Calculated properties

According to GGA-PBEsol, monoclinic Li2YAlSeS3 (Pm, No. 6) has a static permittivity of 21.1. At the r²SCAN level, monoclinic LaYO2(O2) (Cm, No. 8) shows an elastic constant (C11) of 198 GPa, an elastic constant (C12) of 127 GPa, an elastic constant (C13) of 97.1 GPa, an elastic constant (C22) of 211 GPa, an elastic constant (C23) of 108 GPa and an elastic constant (C33) of 202 GPa. According to HSE06+SOC, the Si0.0625Ge0.875Sn0.0625/Si1−xGex (x = 0.25) heterojunction (substrate: Si0.75Ge0.25(001)) has an electron barrier from the first layer into the second of -0.270 eV, a hole barrier from the first layer into the second of 0.841 eV, a calculated first layer's gap of 0.450 eV and a calculated second layer's gap of 1.020 eV. At the r²SCAN+D3(BJ) level, orthorhombic La2Al2O2Se3S (Pmc21, No. 26) shows a lowest optical phonon at the zone centre (negative if imaginary) of 67.22 cm⁻¹, a mean electronic relative permittivity of 6.706 and a long-wavelength refractive index (mean over directions) of 2.590. According to r²SCAN, orthorhombic Na2AgAsO4 (Pmn21, No. 31) has a nearest neighbours (As–O) of 1.69 Å, a nearest neighbours (Na–O) of 2.24 Å and a nearest neighbours (Ag–O) of 2.35 Å. At the r²SCAN level, VInSn4 (P4/mcc) shows a bulk modulus of 48 GPa. At the r²SCAN+SOC level, orthorhombic ScTaIr2Sb2 (Pmn21, No. 31) (remark: The undoped crystal's own electrons and holes change the coefficient by 10 μV/K or more up to 10¹⁹ per cm³ at 900 K, and the second set's often at heavier doping and lower temperature too. Those values hang on the gap, and on giving electrons and holes the same relaxation time. HSE06 gives these bands a gap of 1.12 eV) shows a undoped Seebeck coefficient (a, 600 K) of 287 μV/K, a undoped Seebeck coefficient (a, 900 K) of 186 μV/K, a undoped Seebeck coefficient (b, 600 K) of -697 μV/K, a undoped Seebeck coefficient (b, 900 K) of -484 μV/K, a undoped Seebeck coefficient (c, 600 K) of -235 μV/K and a undoped Seebeck coefficient (c, 900 K) of -201 μV/K. According to PBEsol, with HSE06's band energies, tetragonal CuPN2 (I-42d, No. 122) has an acoustic phonons' share of the electrons' resistance, to the nearest 5% of 5 %, a momentum relaxation time of electrons of 160 fs, an electron mobility from full matrix elements, along the best axis of 740 cm²/(V s), a size of the Seebeck coefficient with 10¹⁸ electrons per cm³, by that model of 320 μV/K, an electrons' density-of-states mass on HSE06's bands of 0.39 mₑ and an acoustic phonons' share of the holes' resistance, to the nearest 5% of 10 %. At the r²SCAN+rVV10 level, rhombohedral K2ZnSnBr6 (R3, No. 146) shows a nearest neighbours (Zn–Br) of 2.34 Å, a nearest neighbours (Sn–Br) of 2.72 Å and a nearest neighbours (K–Br) of 3.23 Å. At the r²SCAN level, tetragonal Cd4BeTe5 (I-4, No. 82) shows an electronic permittivity by r2SCAN of 7.47. According to r²SCAN+rVV10, silicon(100) covered by zinc fluoride (100), coincidence cell 2 has a shortest distance across of 1.67 Å and an interface dipole of 0.223 eV. According to r²SCAN+U shifted to the HSE06 gap, monoclinic Sr2MnNbO6 (C2/m, No. 12) has an electronic permittivity of 4.53, a refractive index at 589 nm of 2.20, a birefringence at long wavelengths of 0.116, a birefringence at 589 nm of 0.154 and an onset of direct absorption at 1 per μm of 2.81 eV. According to r²SCAN+rVV10 with HSE06 band edges, a missing hydrogen atom in triclinic C3H4BN2Cl3 (P-1, No. 2) (Wyck. 2i, x/a = 0.45, y/b = 0.73, z/c = 0.86) (remark: further charges may be stable) has a transition level above valence band (+1/0) of 2.04 eV, a transition level below conduction band (+1/0) of 3.65 eV, a transition level above valence band (0/-1) of 2.69 eV and a transition level below conduction band (0/-1) of 3.00 eV. According to r²SCAN, orthorhombic CaMgAgZn2 (Imm2, No. 44) has a width of hyperbolic range of 0.00 eV and a mean interband ε2 from 800 to 2500 nm of 30. At the r²SCAN+D4 level, a (0001) slab of rhombohedral dibismuth tritelluride (R-3m, No. 166) shows a surface energy of 0.13 J/m². According to rev-vdW-DF2, TiWS2Te2 (P3m1) has a density of states within about 0.2 eV of the Fermi level of 0.415 states/eV per atom.